DFT results

| Crystal | Space group | System | Theory | γ_el [mJ/(mol K²)] |
|---|---|---|---|---|
| La4CoBiSb | Amm2 | +3% uniaxial strain along [100] | PBEsol+DMFT | 14.098 |